{"compound": "VAg₂Au₈ intermetallic", "space_group": "P1̄", "method": "r²SCAN", "mean Bader charge on vanadium atoms [e]": 1.24, "mean Bader charge on silver atoms [e]": 0.24, "mean Bader charge on gold atoms [e]": -0.21}
{"compound": "indium hafnium oxide In₂HfO₅", "space_group": "Pnma", "system": "at T = 300 K", "method": "r²SCAN", "a-axis lattice thermal conductivity of a single 100 nm grain [W/(m·K)]": 2.2, "single-grain lattice thermal conductivity κl (b axis, 100 nm grain) [W/(m·K)]": 2.4, "intragranular κ_lat along the c axis (grain size 100 nm) [W/(m·K)]": 1.8}